Calculated properties

According to r2SCAN, Zn$_{4}$SiGeO$_{8}$ [C2/m, No. 12] has a unit-cell volume of 283.9 Å³ and a number of formula units Z of 2.

At the r2SCAN+U+rVV10 level, manganese tin vanadium oxide (MnSnVO$_{6}$) [P$\bar{3}$1c, No. 163] shows a unit-cell volume of 207.4 Å³ and a number of atoms in the cell of 18.

According to HSE06, bismuth cobalt oxide (BiCo$_{2}$O$_{6}$) [P$\bar{3}$1m, No. 162] has a unit-cell volume (Z = 2) of 180.7 Å³ and a volume per atom of 10.04 Å³.

At the PBE level, CaKPS$_{4}$ [P2$_{1}$/m, No. 11] shows a unit-cell volume (Z = 2) of 364.1 Å³ and a volume per atom of 26.01 Å³.

At the r2SCAN level, A15 triniobium aluminide shows a unit-cell volume (8 atoms) of 139.4 Å³ and a volume per atom of 17.42 Å³.

At the PET-OMat-S (machine-learned potential) level, AlGa$_{3}$InPAs$_{4}$ [Cm, No. 8] shows a unit-cell volume (20 atoms) of 483.7 Å³.

According to MACE-MPA-0 (machine-learned potential), Mn2AlGa2 [Cmmm] has a unit-cell volume (Z = 2) of 142.1 Å³.

According to PBE+D3(BJ), ZrSSe [R3m, No. 160] has a unit-cell volume (hexagonal axes) of 206.3 Å³ and a number of formula units Z of 3.

According to HSE06, Zn2PBr [Pna21] has a unit-cell volume (Z = 4) of 386.7 Å³ and a volume per atom of 24.17 Å³.

At the r2SCAN+D4 level, MoO3·H2O [Cm] shows a unit-cell volume of 152.5 Å³ and a number of formula units Z of 2.

According to PET-OMat-S (machine-learned potential), lithium yttrium sulfide (LiYS$_{2}$) [I$\bar{4}$2d, No. 122] has a unit-cell volume of 411.8 Å³, a number of atoms in the cell of 16 and a volume per atom of 25.74 Å³.

At the PET-OMat-S (machine-learned potential) level, Cu$_{3}$AsS$_{4}$ [P$\bar{4}$3m, No. 215] shows a unit-cell volume of 149.5 Å³ and a number of formula units Z of 1.